Formula & Symmetry & Theory & Result \\
\hline
SrCaCdP₂ (strontium calcium cadmium phosphide) & Cmc2₁ & r2SCAN+rVV10 shifted to the HSE06 gap & refractive index na at 589 nm 3.31; b-axis refractive index at 589 nm 3.46; refractive index nc at 589 nm 3.30 \\
C₆H₁₄N₂ & P2₁/c & r2SCAN+rVV10 shifted to the HSE06 gap & principal refractive index at 589 nm (28° from a) 1.62; b-axis refractive index at 589 nm 1.62; n(589 nm) at 20° from c 1.67 \\
TbWB₄ (terbium tungsten boride) & Pbam & r2SCAN shifted to the HSE06 gap & refractive index na at 589 nm 3.56; b-axis refractive index at 589 nm 4.07; refractive index nc at 589 nm 3.72 \\
La2MnZrS6 & P21/c & r2SCAN shifted to the HSE06 gap & principal refractive index at 589 nm (23° from a) 2.89; n(589 nm) at 57° from c 2.94; b-axis refractive index at 589 nm 3.03 \\
HgZn₂Se₃ (mercury zinc selenide) & Cc & r2SCAN+rVV10 shifted to the HSE06 gap & n(589 nm) at 18° from c 2.89; b-axis refractive index at 589 nm 2.93; principal refractive index at 589 nm (37° from a) 2.95 \\
C₄H₈BNaO₄ & C2/c & r2SCAN+rVV10 shifted to the HSE06 gap & b-axis refractive index at 589 nm 1.52; refractive index nc at 589 nm 1.52; refractive index at 589 nm normal to the bc plane 1.58 \\
C18H12N6NiS4 & P-1 & r2SCAN+rVV10 shifted to the HSE06 gap & index of refraction at 589 nm along a principal axis tilted 36° from b 1.96; n(589 nm) at 29° from c 2.39; principal refractive index at 589 nm (33° from a) 3.02 \\
Sn₃MoF₉ (tin molybdenum fluoride) & Cc & r2SCAN+U shifted to the HSE06 gap & n(589 nm) at 52° from c 1.73; principal refractive index at 589 nm (33° from a) 1.76; b-axis refractive index at 589 nm 1.85 \\
MnHfCl₆ (manganese hafnium chloride) & R3̄ & r2SCAN+U+rVV10 shifted to the HSE06 gap & index of refraction at 589 nm for light polarized perpendicular to the c-axis 1.99; refractive index nc at 589 nm 2.01 \\
C₈H₁₁Cl₂O₂PPd & P1̄ & r2SCAN+rVV10 shifted to the HSE06 gap & principal refractive index at 589 nm (20° from a) 1.74; index of refraction at 589 nm along a principal axis tilted 38° from b 1.83; n(589 nm) at 48° from c 1.95 \\
ordered In₀.₅Al₀.₅F₂ & I4/mcm & r2SCAN shifted to the HSE06 gap & index of refraction at 589 nm for light polarized perpendicular to the c-axis 1.92; refractive index nc at 589 nm 1.73 \\
Na₃NdTm₂Te₆ (sodium neodymium thulium telluride) & C2/m & r2SCAN+rVV10 shifted to the HSE06 gap & refractive index n for 589 nm light polarised normal to (001) 2.73; b-axis refractive index at 589 nm 3.05; refractive index na at 589 nm 3.06 \\
RbMgNiCl₆ (rubidium magnesium nickel chloride) & C2 & r2SCAN+U+rVV10 shifted to the HSE06 gap & b-axis refractive index at 589 nm 1.00; principal refractive index at 589 nm (38° from a) 1.15; n(589 nm) at 35° from c 1.66 \\
LaAcMgO₄ (lanthanum actinium magnesium oxide) & Cmcm & r2SCAN shifted to the HSE06 gap & refractive index na at 589 nm 2.04; b-axis refractive index at 589 nm 2.11; refractive index nc at 589 nm 2.04 \\
Rb3LaPm2O6 & C2/m & r2SCAN shifted to the HSE06 gap & refractive index n for 589 nm light polarised normal to (001) 1.83; refractive index na at 589 nm 1.91; b-axis refractive index at 589 nm 1.91 \\
Rb₂CuI₂Cl₂ & Cmce & r2SCAN+rVV10 shifted to the HSE06 gap & refractive index na at 589 nm 2.39; b-axis refractive index at 589 nm 1.93; refractive index nc at 589 nm 1.97 \\
In2TiF8 & C2/m & r2SCAN+U+rVV10 shifted to the HSE06 gap & b-axis refractive index at 589 nm 1.67; refractive index n for 589 nm light polarised normal to (001) 1.79; refractive index na at 589 nm 1.88 \\
silver bismuth sulphide & C2/c & r2SCAN shifted to the HSE06 gap + spin-orbit coupling & refractive index na at 589 nm 4.23; b-axis refractive index at 589 nm 4.31; refractive index n for 589 nm light polarised normal to (001) 4.82 \\
PbY₂NpO₈ (lead yttrium neptunium oxide) & Cmmm & r2SCAN shifted to the HSE06 gap & refractive index na at 589 nm 2.20; b-axis refractive index at 589 nm 2.00; refractive index nc at 589 nm 2.20 \\
C₁₂H₁₉Cl₂N₃OPd & P1̄ & r2SCAN+rVV10 shifted to the HSE06 gap & n(589 nm) at 43° from c 1.67; index of refraction at 589 nm along a principal axis tilted 4° from b 1.71; principal refractive index at 589 nm (47° from a) 1.78 \\
C18H18Cl2F4N2Pd & P-1 & r2SCAN+rVV10 shifted to the HSE06 gap & principal refractive index at 589 nm (23° from a) 1.67; n(589 nm) at 22° from c 1.82; index of refraction at 589 nm along a principal axis tilted 46° from b 1.87 \\
Pr2(C2O4)3·6H2O & P-1 & r2SCAN+rVV10 shifted to the HSE06 gap & principal refractive index at 589 nm (47° from a) 1.59; index of refraction at 589 nm along a principal axis tilted 43° from b 1.64; n(589 nm) at 33° from c 1.64 \\
Er₂Te₅O₁₃ & P1̄ & r2SCAN+rVV10 shifted to the HSE06 gap & n(589 nm) at 41° from c 2.12; index of refraction at 589 nm along a principal axis tilted 18° from b 2.14; principal refractive index at 589 nm (38° from a) 2.18 \\
Ge₂OBr₂ & C2/m & r2SCAN+rVV10 shifted to the HSE06 gap & principal refractive index at 589 nm (52° from a) 1.98; b-axis refractive index at 589 nm 2.21; n(589 nm) at 31° from c 2.61 \\